Calculated properties

With DFT (r2SCAN), we obtain for a neutral Al vacancy in LaAl2Ge2 [P-3m1] (Al-rich) a ΔE_f of 0.44 eV.
Experimentally, Mn3O4 (I41/amd) has a density of 4.8 g/cm³ (hausmannite). With r2SCAN+U, we obtain for tetragonal spinel Mn3O4 a density of 4.80 g/cm3 and a signed distance to the hull of all other phases (positive above) of -57 meV/atom.
Calculations on Ba3Pd2Sb3 [Cmcm] with r2SCAN+rVV10 yield an average imaginary part of the interband relative permittivity (800–2500 nm) of 8.1.
Calculations on an oxygen monovacancy (V_O) in ilmenite TiSnO3 with r2SCAN+rVV10 with HSE06 band edges (remark: further charges may be stable) yield a number of unpaired spins in charge state +2 of 0.00, a number of unpaired spins in charge state +1 of 1 and a number of unpaired spins in charge state 0 of 0.00.
With r2SCAN+rVV10 with HSE06 band edges, we obtain for P63mc AlN(11-20) on R-3m Sb2Te3(0001) a band offset VBM(AlN) − VBM(Sb2Te3) of -1.58 eV and a band offset CBM(AlN) − CBM(Sb2Te3) of 3.85 eV.
With DFT (r2SCAN), we obtain for HgGaPaO5 [C2/c] a shortest Ga–O bond length of 1.82 angstrom, a shortest Hg–O bond length of 2.08 angstrom and a shortest Pa–O bond length of 2.09 angstrom.
Calculations on rhodochrosite (MnCO3) with r2SCAN+SOC yield a magnetic anisotropy constant K of -0.13 MJ/m³ and a magnetocrystalline anisotropy energy of -0.042 meV per magnetic atom.
With DFT (r2SCAN), we obtain for AgNO3 phase II a mean Ag Bader volume of 18.4 Å^3, a mean N Bader volume of 5.5 Å^3 and a mean O Bader volume of 13.2 Å^3.
Calculations on a (10-12) slab of Hf3V4N8 [P6_3/mmc] with DFT (r2SCAN) yield a surface energy σ of 2.18 J/m².
With r2SCAN+rVV10 with HSE06 band edges, we obtain for Tm on Cd's site in Cd2GeSiAs4 [I-4] (site 2c at 0 0.5 0.25) (remark: 4f levels left out) a (+1/0) defect level above the top of the valence band of 1.00 eV and a (+1/0) defect level below the bottom of the conduction band of 0.01 eV.
With DFT (r2SCAN), we obtain for BaMnOsO6 [P312] (-3% biaxial strain in the (0001) plane) an a-axis lattice constant of 4.953 angstrom, a c of 5.929 angstrom, a density of 6.307 g/cm3, a mean nearest-neighbor separation of 1.968 angstrom, a minimum first-shell distance around Os of 1.917 angstrom and a longest center-to-vertex distance in the Os coordination polyhedron of 1.917 angstrom.
Calculations on B-Ta2O5 (-2% biaxial strain in the (100) plane) with BEEF-vdW yield a harmonic average of the effective mass of holes over crystal directions of 4.068 m_0.
With MACE-MPA-0 (machine-learned potential), we obtain for ScGaAl2N4 [P-42m] (-3% uniaxial strain along [001]) a total energy per atom referenced to zero strain of 4.860 meV/atom and a uniaxial stress σ (positive in tension) of -4.057 GPa.
Calculations on GdVO4 [I41/amd] with mTASK yield a largest atomic spin magnetic moment of 6.776 μB.
With r2SCAN+U, we obtain for Ti6O7 [P-1] a shortest Ti–O bond length of 1.98 angstrom.
Calculations on interstitial sulfur (S_i) in PdGeS3 [C2/m] (in the growth that favours it most) with r2SCAN+rVV10 with HSE06 band edges (remark: further charges may be stable) yield a defect formation energy at the valence band maximum (q = +2) of 1.23 eV, a defect formation energy at the valence band maximum (q = +1) of 1.59 eV, a defect formation energy at the valence band maximum (q = 0) of 1.86 eV, a defect formation energy at the valence band maximum (q = -1) of 4.50 eV and a defect formation energy at the valence band maximum (q = -2) of 6.05 eV.
With DFT (r2SCAN), we obtain for Ca3IrO6 [R-3] a total magnetic moment per atom of 0.00 μB/atom.
With DFT (r2SCAN), we obtain for Li2RaSe2 [I4/mmm] a ΔE_hull of 10 meV/atom, a crystal binding energy relative to isolated atoms of 3.68 eV/atom, a density of 5.47 g/cm3 and a formation enthalpy with spin-orbit coupling of -1.745 eV/atom.
With r2SCAN shifted to the HSE06 gap, we obtain for Ag2B4O7 [P-1] an E_onset (direct absorption, α = 1/μm) of 4.50 eV, a theoretical onset energy in excess of the band gap E_g of 0.52 eV, an E_onset (direct absorption, α = 10/μm) of 6.08 eV, a direct contribution to the absorption coefficient at 589 nm of 0.00 per μm and an ideal solar cell efficiency η (thickness L = 0.5 μm, direct absorption) of 0.0 %.
With r2SCAN+rVV10, we obtain for Ra2CdO3 [Pnma] a total magnetic moment per atom of 0.00 μB/atom.
In the lab, (PCl4)(ICl2) (P-421m) shows a density of 2.53 g/cm³ (tetragonal, single crystal, X-ray density from lattice constants, X-ray diffraction). With r2SCAN+rVV10, we obtain for (PCl4)(ICl2) [P-42_1m] a ΔE_hull of 0.0 meV/atom, a crystal binding energy relative to isolated atoms of 2.32 eV/atom, a density of 2.56 g/cm3 and a formation enthalpy with spin-orbit coupling of -0.711 eV/atom.
With DFT (r2SCAN), we obtain for NaLiOsCl6 [P-31c] an electron band mass of 18.00 m_0.
With DFT (r2SCAN), we obtain for Ce2AsON [P3m1] an electron band mass of 8.10 m_0.
Calculations on a carbon dopant on a nitrogen site (C_N) in Ge2ON2 [Cmc2_1] (in equilibrium with the phases into which the crystal would decompose) with r2SCAN with HSE06 band edges (remark: further charges may be stable) yield a defect formation energy at the valence band maximum (q = 0) of 2.50 eV and a defect formation energy at the valence band maximum (q = -1) of 5.03 eV.
With DFT (r2SCAN), we obtain for SrGeN2 [I-42d] an electron–LO-phonon coupling constant α_e of 1.05, an e⁻ polaron binding energy of 62 meV, an electron polaron effective mass of 0.37 m_0, a Frohlich coupling strength for holes of 2.37, an E_bind of the hole polaron of 147 meV and a polaron mass for holes of 2.8 m_0.
When ZrS (NaCl type, Fm-3m) is measured, the band gap is 0 eV (a metal, no gap). With hybrid DFT (HSE06), we obtain for WC-type ZrS [P-6m2] a theoretical band gap E_g of 0.00 eV.
With r2SCAN+rVV10, we obtain for AgAsSe2 [R-3m] a highest Drude plasma frequency along any direction of 0.37 eV.
With hybrid DFT (HSE06), we obtain for C10H10CoN4O4 [P2_1/c] a theoretical direct gap E_g^dir of 4.58 eV.
Calculations on BiSbSe3 [P2/m] with DFT (LDA) (remark: doubtful: it includes the strain energy of another functional's geometry) yield a ΔE_f of -0.29 eV/atom.
Calculations on KVO2(IO3)2·H2O [P212121] with DFT (r2SCAN) yield a bulk modulus B_0 of 26 GPa.
Calculations on LiSrP [P6_3/mmc] (on the lattice of LiSrAs) with DD-RSH-CAM yield a theoretical band gap E_g of 2.13 eV.
Calculations on HoRh2Si2 [I4/mmm] with DFT (r2SCAN) (remark: metallic, and in good metals electrons carry most of the heat) yield a ratio of bulk to shear moduli (K/G) of 1.75, a compressional wave velocity of 5.82 km s⁻¹, a transverse speed of sound of 3.31 km s⁻¹, a mean sound velocity v_m of 3.68 km s⁻¹, a Debye temperature (Θ_D) of 434 K and a κ_ph,min of 1.1 W/m-K.